We ran SCAN on rock-salt yttrium(III) nitride and found that its volume of the conventional unit cell (8 atoms) is 117.0 Å³ and its volume per atom is 14.62 Å³.
We ran HISS on Zr6Ge2N (P-31m, No. 162) and found that its volume of the conventional unit cell is 182.9 Å³ and its number of formula units Z is 1.
When La2Zn5Ga3 (P-4m2, No. 115) is calculated with GGA-PBEsol, the volume of the conventional unit cell is 189.7 Å³ and the number of atoms in the cell is 10.
We ran GGA-PBEsol on LaCuAl3 (I4mm, No. 107) and found that its volume of the conventional unit cell is 191.9 Å³ and its number of formula units Z is 2.
We ran PET-OMAD-S (machine-learned potential) on Ta2V2C3 (C2/m, No. 12) and found that its volume of the conventional unit cell is 154.8 Å³ and its number of formula units Z is 2.
When RuPdGe2 (Pmn2_1, No. 31) is calculated with r²SCAN, the volume of the conventional unit cell is 122.3 Å³ and the number of atoms in the cell is 8.
We ran PET-MAD-S 1.6+D3(BJ) (machine-learned potential) on sodium bismuth tetrafluoride (R-3m, No. 166) and found that its volume of the conventional unit cell (hexagonal axes, 18 atoms) is 264.4 Å³.
When hcp Co (P63/mmc) is calculated with WC, the volume of the conventional unit cell (2 atoms) is 20.66 Å³ and the volume per atom is 10.33 Å³.
We ran revPBE+D3(BJ) on ordered CdSe0.5Te0.5 (R3m, No. 160) and found that its volume of the conventional unit cell (hexagonal axes) is 374.3 Å³ and its number of atoms in the cell is 12.
We ran r²SCAN on AgGaCl4 (Cmcm) and found that its volume of the conventional unit cell is 631.4 Å³ and its number of formula units Z is 4.
We ran MACE-MPA-0 (machine-learned potential) on NbNiAl2 (I4/mmm, No. 139) (remark: doubtful: it relaxed to a cell whose proportions differ from the given one's by over 8%) and found that its volume of the conventional unit cell is 112.7 Å³ and its number of formula units Z is 2.
We ran GGA-PBEsol on YAuOS (R-3m) and found that its volume of the conventional unit cell (hexagonal axes) is 405.3 Å³, its number of formula units Z is 6 and its volume per atom is 16.89 Å³.
When Co2UN2 (P4mm, No. 99) is calculated with r²SCAN, the volume of the conventional unit cell is 238.6 Å³ and the number of atoms in the cell is 20.
When MgYbGa4 (P-6m2, No. 187) is calculated with GGA-PBEsol, the volume of the conventional unit cell (Z = 1) is 111.4 Å³ and the volume per atom is 18.56 Å³.
When Ba2AuAl2 (R-3m, No. 166) is calculated with GGA-PBEsol, the volume of the conventional unit cell (hexagonal axes) is 505.7 Å³, the number of atoms in the cell is 15 and the volume per atom is 33.72 Å³.
When Nb2Ta2GeSi (P4mm, No. 99) is calculated with r2SCAN+SOC, the volume of the conventional unit cell (6 atoms) is 101.5 Å³.
We ran r²SCAN on Ti3Pt2CuInSn2 (Imm2, No. 44) and found that its volume of the conventional unit cell is 346.7 Å³ and its number of formula units Z is 2.
We ran vdW-DF3-opt2 on Pb4S2SeTe (I-42m, No. 121) and found that its volume of the conventional unit cell (16 atoms) is 627.5 Å³.
We ran GGA-PBEsol on Zn(OH)2·H2O (P1, No. 1) and found that its volume of the conventional unit cell is 223.2 Å³, its number of atoms in the cell is 24 and its volume per atom is 9.300 Å³.
When AlO (I4/mmm) is calculated with WC, the volume of the conventional unit cell (Z = 4) is 103.0 Å³.
We ran r²SCAN on Pt5InBi (P4/mmm, No. 123) and found that its volume of the conventional unit cell (7 atoms) is 127.3 Å³ and its volume per atom is 18.19 Å³.
We ran PET-OMat-S (machine-learned potential) on Pb2CdSnTe4 (Cmme, No. 67) and found that its volume of the conventional unit cell (Z = 4) is 1061 Å³.
We ran r²SCAN on B19 TiPd (Pmma) and found that its volume of the conventional unit cell is 62.12 Å³ and its number of formula units Z is 2.
When La2Pd2Cd (P4/mbm) is calculated with GGA-PBE, the volume of the conventional unit cell is 251.1 Å³ and the number of formula units Z is 2.
We ran r²SCAN on BaAgBi (P-6m2, No. 187) and found that its volume of the conventional unit cell is 101.7 Å³ and its number of formula units Z is 1.
When CsBaIrH6 (F-43m, No. 216) is calculated with r²SCAN, the volume of the conventional unit cell (36 atoms) is 587.9 Å³.
When CsRb3Pt2H4 (Amm2, No. 38) is calculated with HSE, the volume of the conventional unit cell is 494.8 Å³ and the number of formula units Z is 2.
We ran rev-vdW-DF2 on Y2C3I (C2/m, No. 12) and found that its volume of the conventional unit cell (24 atoms) is 455.3 Å³ and its volume per atom is 18.97 Å³.
We ran PET-OMAD-S (machine-learned potential) on zinc-blende tin monocarbide and found that its volume of the conventional unit cell (8 atoms) is 127.5 Å³.
We ran r²SCAN on ordered Mg0.75Hg0.25Se (P-43m, No. 215) and found that its volume of the conventional unit cell is 215.9 Å³ and its number of atoms in the cell is 8.
When xenotime-type lutetium orthoarsenate is calculated with HSE, the volume of the conventional unit cell is 304.1 Å³ and the number of formula units Z is 4.
When MgInAlF6 (F-43m) is calculated with r²SCAN, the volume of the conventional unit cell (Z = 4) is 469.4 Å³.